DFT results

SrMg2Ti2O7 [Cm]
functional: PBEsol
remark: doubtful: it relaxed to a cell whose proportions differ from the given one's by over 8%
cell volume (24 atoms): 265.5 Å³